DFT results

Crystal	Symmetry	Method	Remark	Result
Al$_{5}$Rh$_{3}$Cu$_{2}$	P4/mmm	r2SCAN	-	unit cell volume (Z = 1) 131.0 Å³
PbZrSrBaO$_{6}$	Pmmm	r2SCAN	-	conventional cell volume (Z = 1) 149.5 Å³
In$_{2}$Ga$_{6}$As$_{2}$Bi$_{3}$Sb$_{3}$	C2	PBEsol	-	cell volume (Z = 2) 945.3 Å³
GaCH$_{3}$Te	P312	r²SCAN+rVV10	-	conventional cell volume (Z = 2) 191.4 Å³
MoTe$_{2}$	R3m	HSE06+D3	-	unit cell volume (hexagonal axes, 9 atoms) 207.5 Å³
NiAlMo$_{8}$Ti$_{2}$	P-1	r2SCAN	-	unit cell volume 182.9 Å³; number of formula units Z 1; volume per atom 15.24 Å³
TiSiO$_{4}$	F-43m	PBE	-	volume of the unit cell 500.0 Å³; number of formula units Z 4
Au$_{5}$Ag$_{6}$Pt$_{19}$B$_{4}$	Pm	r2SCAN	-	cell volume (34 atoms) 512.0 Å³
LuCsO$_{2}$	R-3m	r2SCAN	-	volume of the conventional unit cell (hexagonal axes) 213.8 Å³; number of formula units Z 3
NbTaC$_{2}$	P-6m2	LDA	-	unit cell volume (4 atoms) 50.69 Å³
AlMn$_{3}$V$_{2}$	Cmmm	PBEsol	doubtful	unit cell volume (Z = 2) 140.3 Å³
In$_{2}$YNaCl$_{6}$	R3	PBEsol	-	unit cell volume (hexagonal axes, Z = 3) 865.9 Å³; volume per atom 28.86 Å³
HgAg$_{2}$GeS$_{2}$Se$_{2}$	Fmm2	r2SCAN	-	cell volume V (32 atoms) 794.5 Å³
Mg6TiO8	Fm-3m	HSE06	-	conventional cell volume 597.6 Å³; number of atoms in the cell 60
Ag$_{2}$PbS$_{2}$	P-3m1	PBEsol	-	unit-cell volume 106.5 Å³; number of atoms in the cell 5
Na3BiSb2Te6	C2/m	r2SCAN	-	cell volume 772.7 Å³; number of atoms in the cell 24
VTaSi$_{4}$	P2	LDA	-	unit cell volume 237.4 Å³; number of atoms in the cell 18
InAlO3	R-3	r2SCAN	-	volume of the unit cell (hexagonal axes) 315.2 Å³; number of formula units Z 6
Sn$_{4}$CdSe$_{5}$	I4/m	PET-OMAD-S (machine-learned potential)	-	unit cell volume (Z = 2) 510.7 Å³
Sn$_{3}$Mn$_{5}$K$_{2}$	I4/mmm	PBE	-	unit cell volume 488.8 Å³; number of atoms in the cell 20; volume per atom 24.44 Å³
WTi	Cmmm	EAM (force field)	-	conventional cell volume (Z = 2) 67.16 Å³
Pb$_{2}$SrBaO$_{6}$	Imm2	MACE-MPA-0 (machine-learned potential)	-	cell volume 317.9 Å³; number of formula units Z 2
CeMoB4	Cmmm	r2SCAN	-	unit cell volume (24 atoms) 262.6 Å³
AgLi$_{2}$F$_{6}$	Cmmm	SevenNet-0 (machine-learned potential)	-	volume of the unit cell (36 atoms) 433.7 Å³